crystal; space group; case; method; remark; result
P4/mbm Ta3B2(111) on Pnma BaCO3(100); -; -; r²SCAN+rVV10; this method failed a lab check: work of separation; work of separation 1.29 J/m²
corundum-type Mg4Ta2O9; P-3c1; interstitial Ta, in the growth that favours it most; r²SCAN with HSE06 band edges; further charges may be stable; E_f(q = 0, EF = E_VBM) 6.46 eV
RuFeRhGa; F-43m; (110) surface, 4.2 Å film; DFT-HSE06; -; magnetic moment 1.3 μB per atom
trigonal MnHg3O2F6; P-3m1, No. 164; -; r²SCAN+U+rVV10; -; "formation energy relative to the convex hull 22 meV per atom; volumetric mass density 7.02 g/cm^3; E_form (SOC) -1.694 eV/atom"
orthorhombic K2AuH (potassium gold hydride); Cmcm, No. 63; -; r²SCAN+rVV10; -; "shortest K–H bond length 2.70 Å; closest Au–Au contact distance 2.85 Å"
monoclinic C12HNF10; C2, No. 5; -; r²SCAN+rVV10 shifted to the HSE06 gap; -; "refractive index in the long-wavelength limit 1.73; clamped-ion dielectric permittivity ε(∞) 2.98; index of refraction n for 589 nm light 1.77; optical anisotropy Δn in the long-wavelength limit 0.399; birefringence at 589 nm 0.456; Abbe coefficient 20"
rhombohedral As2Se2S; R3m, No. 160; n-type conduction; HSE06 + SOC; -; "Seebeck coefficient α for a doping density of 1e+18/cm³ at room temperature -377 uV/K; Seebeck coefficient α for a doping density of 1e+19/cm³ at room temperature -207 uV/K; Seebeck coefficient α for a doping density of 1e+20/cm³ at room temperature -108 uV/K; Seebeck coefficient α for a doping density of 1e+21/cm³ at room temperature -64 uV/K"
hexagonal Fe3Si (iron silicide); P63/mmc, No. 194; (0001)-oriented surface, 6.1 Å film; rVV10; -; magnetic moment 1.5 μB per atom